Simulation summary

With r²SCAN, we obtain for the Hf$_{2}$Si/Si(111) interface, with interfacial Mo an interfacial energy of 0.77 J m⁻².
Calculations on orthorhombic ZnNpO$_{4}$ in Cmmm, #65 with r2SCAN+U yield a magnetic moment of 0.00 μB/atom.
With r²SCAN, we obtain for the (211) surface of NiSb3 in Im-3 (ending in Ni2Sb2 over 2 Sb) a work function Φ of 4.57 eV.
With r²SCAN, we obtain for monoclinic Na$_{2}$ZnGe$_{2}$S$_{6}$ in Cc, #9 (remark: signs depend on the cell's orientation) a frequency-doubling coefficient d$_{12}$ of -5.19 pm/V, a frequency-doubling coefficient d$_{11}$ of -3.16 pm/V, a frequency-doubling coefficient d$_{13}$ of 2.97 pm/V, a frequency-doubling coefficient d$_{31}$ of 2.41 pm/V, a frequency-doubling coefficient d$_{33}$ of -1.55 pm/V and a frequency-doubling coefficient d$_{32}$ of -0.06 pm/V.
With r²SCAN, we obtain for hilgardite-type Ba$_{2}$B$_{5}$O$_{9}$Cl an E(VB) − E(VB−1) of 0.00 eV.
With PET-MAD-S 1.6+D3(BJ) (machine-learned potential), we obtain for Ga4TeS3 in P3m1 (-1.5% biaxial strain in the (0001) plane) a lowest optical phonon frequency at Γ (imaginary shown as negative) of 21.85 cm⁻¹.
With r2SCAN+rVV10, we obtain for monoclinic Cs$_{2}$CePu$_{2}$Se$_{6}$ in C2/m, #12 a saturation magnetisation μ_0M_s of 0.29 T.
Calculations on hexagonal Rh$_{3}$Sn$_{2}$Bi (11$\bar{2}$2) in P6/mmm, #191 with r²SCAN yield a work function Φ of 4.50 eV.